With r²SCAN, we obtain for AlIn₃P₃Sb (No. 25) (+3% equibiaxial strain in (100)) a min. optical phonon freq. at Γ (imag. as negative) of 63.57 cm⁻¹.
Calculations on the nickel telluride NiTe (No. 166) (uniaxial strain ε = -1% along [11̄00]) with r²SCAN+D3(BJ) yield a min. optical phonon freq. at Γ (imag. as negative) of 82.12 cm⁻¹.
With rVV10, we obtain for ZrSeTe (No. 164) a min. optical phonon freq. at Γ (imag. as negative) of 24.67 cm⁻¹.
With GGA-PBEsol, we obtain for ordered Ti₀.₂₅Hf₀.₇₅B (No. 25) a min. optical phonon freq. at Γ (imag. as negative) of 119.3 cm⁻¹, a λep of 0.424 and an electron mean free path at 300 K of 4.740 nm.
With rVV10, we obtain for TaZrSeTe₃ (No. 156) a min. optical phonon freq. at Γ (imag. as negative) of 23.78 cm⁻¹.
With MACE-MPA-0 (machine-learned potential), we obtain for the platinum cobalt germanide PtCo₂Ge₂ (No. 127) a min. optical phonon freq. at Γ (imag. as negative) of 30.82 cm⁻¹.
Calculations on ordered Sn₀.₁₂₅Ge₀.₇₅Si₀.₁₂₅ (No. 156) with N12 yield a min. optical phonon freq. at Γ (imag. as negative) of 44.99 cm⁻¹.
With PET-MAD-S 1.6 (machine-learned potential), we obtain for the barium silver bismuth sulfide BaAgBiS₃ (No. 11) a min. optical phonon freq. at Γ (imag. as negative) of 33.50 cm⁻¹, a direction-averaged lattice contribution to the thermal conductivity at 300 K of 0.787 W m⁻¹ K⁻¹ and a direction-averaged lattice contribution to the thermal conductivity at 300 K with every element isotopically pure of 0.788 W m⁻¹ K⁻¹.
Calculations on stannite Cu2CdSnSe4 (I-42m) with vdW-DF-cx yield a min. optical phonon freq. at Γ (imag. as negative) of 39.77 cm⁻¹.
With DFT-LDA, we obtain for PbTe (P63/mmc) (+1.6% uniaxial strain along [11-20], other dimensions held) (remark: doubtful: the smearing may have much effect on the result) a min. optical phonon freq. at Γ (imag. as negative) of 37.05 cm⁻¹.
Calculations on the indium nickel arsenide In₂Ni₃As (No. 166) with PET-OMat-S (machine-learned potential) yield a min. optical phonon freq. at Γ (imag. as negative) of -80.80 cm⁻¹.
With GGA-PBEsol, we obtain for AgSn2Sb (R-3m) a min. optical phonon freq. at Γ (imag. as negative) of 77.53 cm⁻¹.
With r²SCAN+D3(BJ), we obtain for Ga₂Fr₂Sb₂O (No. 12) a min. optical phonon freq. at Γ (imag. as negative) of 38.50 cm⁻¹.
With PET-OMat-S (machine-learned potential), we obtain for intermetallic YScAuAg (No. 216) a min. optical phonon freq. at Γ (imag. as negative) of 49.63 cm⁻¹.
With GGA-PBEsol, we obtain for TaWGeSi3 (P4mm) a min. optical phonon freq. at Γ (imag. as negative) of 136.5 cm⁻¹, a basal-plane resistivity due to electron-phonon scattering at 300 K of 11.23 μΩ-cm, a 300 K lattice-scattering resistivity along c of 39.81 μΩ-cm, a λep of 0.186 and an electron mean free path at 300 K of 14.95 nm.
Calculations on the rubidium cesium indium selenide RbCsIn₂Se₄ (No. 187) with r²SCAN yield a min. optical phonon freq. at Γ (imag. as negative) of 31.70 cm⁻¹, an average high-frequency dielectric constant of 6.023 and a directionally averaged long-wavelength refractive index of 2.454.
Calculations on TiRu3B (Pm-3m) with SevenNet-0 (machine-learned potential) yield a min. optical phonon freq. at Γ (imag. as negative) of 56.25 cm⁻¹.
With r²SCAN+D3(BJ), we obtain for MoVSSe₃ (No. 156) (in the NbMoSSe₃ lattice) a min. optical phonon freq. at Γ (imag. as negative) of 23.71 cm⁻¹.
Calculations on the gold tin antimonide AuSnSb (No. 198) with r²SCAN yield a min. optical phonon freq. at Γ (imag. as negative) of 51.47 cm⁻¹.
With r²SCAN, we obtain for Ca2Ni3 (P-3m1) (on the lattice of Sr2Ni3) a min. optical phonon freq. at Γ (imag. as negative) of 67.99 cm⁻¹.
With GGA-PBEsol, we obtain for Y₃Sb₂Te (No. 164) a min. optical phonon freq. at Γ (imag. as negative) of 82.92 cm⁻¹, a basal-plane resistivity due to electron-phonon scattering at 300 K of 20.47 μΩ-cm, a 300 K lattice-scattering resistivity along c of 23.55 μΩ-cm, a λep of 0.225 and an electron mean free path at 300 K of 11.79 nm.
Calculations on TaZnLaCaO₆ (No. 8) with HISS+SOC yield a min. optical phonon freq. at Γ (imag. as negative) of 70.16 cm⁻¹.
With PET-OMat-S (machine-learned potential), we obtain for intermetallic NiAu₂CuSn₂ (No. 71) a min. optical phonon freq. at Γ (imag. as negative) of 47.50 cm⁻¹.
Calculations on scheelite-type BaWO4 (I41/a) (at 3 GPa) with GGA-PBEsol yield a min. optical phonon freq. at Γ (imag. as negative) of 56.00 cm⁻¹, an average high-frequency dielectric constant of 3.675, a directionally averaged long-wavelength refractive index of 1.917 and a Δn (ne − no) of 0.006. When BaWO4 (tetragonal, I41/a) at ambient pressure is measured, the refractive index is 1.84 (at 1064 nm).